Simulation summary

Crystal & Space group & Theory & Volume of the conventional unit cell (Z = 2) [Å³] & Volume per atom [Å³] \\
\hline
Cs2AsBr5 & I4mm, no. 107 & r²SCAN+D3(BJ) & 620.7 & 38.80 \\